DFT results

Hf0.741Zr0.259Se2 in P-3m1, random alloy by r²SCAN+rVV10 → mixing energy 0.3 meV/atom, interaction parameter 0.005 eV per shared site, density 6.86 g/cm³, volume above Vegard's law 0.0 %
Sc$_{0.246}$Y$_{0.754}$N in Fm$\bar{3}$m, random solid solution by DFT-r2SCAN → mixing energy 47.0 meV/atom, interaction parameter 0.506 eV per shared site, density 5.51 g/cm³, volume above Vegard's law 0.6 %
Sn$_{0.75}$Pt$_{0.25}$O$_2$ in P4$_2$/mnm, random solid solution by DFT-r2SCAN → mixing energy 1.9 meV/atom, interaction parameter 0.030 eV per shared site, net spin moment 0.00 μB/atom, density 7.97 g/cm³, volume above Vegard's law 0.1 %
Ni$_2$Ge$_{0.5}$Fe$_{0.5}$O$_4$ in Fd$\bar{3}$m, random solid solution by r²SCAN+U → mixing energy 2.5 meV/atom, interaction parameter 0.071 eV per shared site, net spin moment 0.14 μB/atom, density 5.81 g/cm³, volume above Vegard's law 0.1 %
Ba$_5$Nb$_{1.5}$Ta$_{2.5}$O$_{15}$ in P$\bar{3}$m1, random solid solution by DFT-r2SCAN → mixing energy -0.3 meV/atom, interaction parameter -0.008 eV per shared site, density 7.30 g/cm³, volume above Vegard's law 0.0 %
Mo(Se$_{0.889}$S$_{0.111}$)$_2$ in P6$_3$/mmc, random solid solution by r²SCAN+rVV10 → mixing energy 0.9 meV/atom, interaction parameter 0.013 eV per shared site, density 6.61 g/cm³, volume above Vegard's law 0.2 %
Y$_{0.5}$Sc$_{0.5}$VO$_4$ in I4$_1$/a, random solid solution by DFT-r2SCAN → mixing energy 9.6 meV/atom, interaction parameter 0.232 eV per shared site, density 4.53 g/cm³, volume above Vegard's law 0.1 %
CdZnSe (Cd content 63.6%) in P6$_3$mc, random solid solution by r²SCAN+rVV10 → mixing energy 10.1 meV/atom, interaction parameter 0.088 eV per shared site, density 5.55 g/cm³, volume above Vegard's law -0.3 %
Cu3Sb0.5As0.5S4 in I-42m, random alloy by DFT-r2SCAN → mixing energy 2.1 meV/atom, interaction parameter 0.066 eV per shared site, density 4.62 g/cm³, volume above Vegard's law 0.0 %
InPSb (Sb content 24.4%) in F$\bar{4}$3m, random solid solution by r²SCAN+rVV10 → mixing energy 28.8 meV/atom, interaction parameter 0.312 eV per shared site, density 5.08 g/cm³, volume above Vegard's law -0.3 %
Ni$_{0.492}$Co$_{0.508}$ in Fm$\bar{3}$m, random solid solution by DFT-r2SCAN → mixing energy 6.3 meV/atom, interaction parameter 0.025 eV per shared site, net spin moment 1.28 μB/atom, density 9.21 g/cm³, volume above Vegard's law -0.7 %
V$_{0.476}$Ti$_{0.524}$Te$_2$ in P$\bar{3}$m1, random solid solution by r²SCAN+rVV10 → mixing energy -4.2 meV/atom, interaction parameter -0.051 eV per shared site, net spin moment 0.25 μB/atom, density 6.33 g/cm³, volume above Vegard's law 0.0 %
TeS (S content 37.3%) in P3$_1$21, random solid solution by r²SCAN+rVV10 → mixing energy 43.1 meV/atom, interaction parameter 0.184 eV per shared site, density 4.88 g/cm³, volume above Vegard's law 2.0 %
Mo$_{2.5}$V$_{2.5}$Si$_3$ in I4/mcm, random solid solution by DFT-r2SCAN → mixing energy -20.9 meV/atom, interaction parameter -0.134 eV per shared site, density 6.92 g/cm³, volume above Vegard's law 0.2 %
LaY$_{0.625}$In$_{0.375}$O$_3$ in Pnma, random solid solution by DFT-r2SCAN → mixing energy 4.5 meV/atom, interaction parameter 0.097 eV per shared site, density 6.40 g/cm³, volume above Vegard's law 0.0 %
LuV$_{0.75}$As$_{0.25}$O$_4$ in I4$_1$/amd, random solid solution by DFT-r2SCAN → mixing energy -0.4 meV/atom, interaction parameter -0.012 eV per shared site, density 6.45 g/cm³, volume above Vegard's law 0.0 %
B0.933Cr0.067As in F-43m, random alloy by DFT-r2SCAN → mixing energy 71.3 meV/atom, interaction parameter 2.290 eV per shared site, net spin moment 0.10 μB/atom, density 5.17 g/cm³, volume above Vegard's law 0.2 %
Sr0.25Ca0.75Ta2O6 in Pnma, random alloy by DFT-r2SCAN → mixing energy 3.2 meV/atom, interaction parameter 0.155 eV per shared site, density 7.46 g/cm³, volume above Vegard's law 0.1 %
Cd$_{0.75}$Cr$_{0.25}$Se in P6$_3$mc, random solid solution by r²SCAN+rVV10 → mixing energy 32.8 meV/atom, interaction parameter 0.350 eV per shared site, net spin moment 0.50 μB/atom, density 5.40 g/cm³, volume above Vegard's law -0.4 %
YCr0.5Mn0.5O3 in Pnma, random alloy by r²SCAN+U → mixing energy 15.2 meV/atom, interaction parameter 0.303 eV per shared site, net spin moment 0.70 μB/atom, density 5.67 g/cm³, volume above Vegard's law -0.2 %
LaCu0.5Pd1.5Si2 in I4/mmm, random alloy by DFT-r2SCAN → mixing energy -2.5 meV/atom, interaction parameter -0.034 eV per shared site, density 7.13 g/cm³, volume above Vegard's law 0.2 %
AgGa$_{0.233}$Al$_{0.767}$O$_2$ in R$\bar{3}$m, random solid solution by DFT-r2SCAN → mixing energy 3.6 meV/atom, interaction parameter 0.080 eV per shared site, density 6.54 g/cm³, volume above Vegard's law 0.0 %
Nb$_3$Te$_{0.75}$Sn$_{0.25}$ in Pm$\bar{3}$n, random solid solution by DFT-r2SCAN → mixing energy -29.1 meV/atom, interaction parameter -0.622 eV per shared site, net spin moment 0.00 μB/atom, density 9.15 g/cm³, volume above Vegard's law -0.2 %
Ca(Cu$_{0.25}$Rh$_{0.75}$)$_2$Si$_2$ in I4/mmm, random solid solution by DFT-r2SCAN → mixing energy 34.6 meV/atom, interaction parameter 0.462 eV per shared site, density 5.69 g/cm³, volume above Vegard's law 0.2 %